{"formula": "AlInSr₂O₅", "sg": "Cmc2₁, orthorhombic", "xc": "DFT-r2SCAN", "elastic modulus c11 [GPa]": 240, "elastic modulus c12 [GPa]": 65.8, "elastic modulus c13 [GPa]": 41.7, "elastic modulus c22 [GPa]": 94.1, "elastic modulus c23 [GPa]": 68.7, "elastic modulus c33 [GPa]": 93.3}
{"formula": "lecontite (NH₄NaSO₄·2H₂O)", "xc": "r2SCAN+rVV10 and r2SCAN", "elastic modulus c11 [GPa]": 34.7, "elastic modulus c12 [GPa]": 21.5, "elastic modulus c13 [GPa]": 17.2, "elastic modulus c22 [GPa]": 48.4, "elastic modulus c23 [GPa]": 17.9, "elastic modulus c33 [GPa]": 55.6}
{"formula": "BaSO₃ (barium sulphite)", "sg": "Pm, monoclinic", "xc": "DFT-r2SCAN", "elastic modulus c46 [GPa]": 1.6}
{"formula": "PbNiSe₂O₆", "sg": "Cmc2₁, orthorhombic", "xc": "r2SCAN+U", "elastic modulus c11 [GPa]": 160, "elastic modulus c12 [GPa]": 53.9, "elastic modulus c13 [GPa]": 44.6, "elastic modulus c22 [GPa]": 127, "elastic modulus c23 [GPa]": 41.0, "elastic modulus c33 [GPa]": 78.1}